Simulation summary

r2SCAN+rVV10 gives Tl2CO3 (space group C2/m, #12) a net magnetic moment of 0.00 μB/formula unit. r2SCAN gives CaRuSb2Te6 (space group Pmn2_1, #31) (remark: the magnetic order is undecided) a magnetic moment of 0.23 μB per formula unit. r2SCAN gives Y5Ru2Bi (space group I4/mcm) a net moment per formula unit of 0.00 μB. PBE gives SrPt2Ge (space group Cmcm, #63) a magnetic moment per formula unit of 0.00 μB. r2SCAN+rVV10 gives Mg2CdSb2 (space group P-3m1, #164) a net magnetic moment of 0.00 μB per formula unit. r2SCAN+rVV10 predicts that In2CrTe6 (space group P-1, #2) has a net moment of 0.00 μB/formula unit. r2SCAN gives Ti4CoAg (space group P4/mmm, #123) a total magnetic moment of 0.52 μB/formula unit. r2SCAN gives Rb2CF6 (space group P-42_1m, #113) a net magnetic moment of 0.00 μB per formula unit.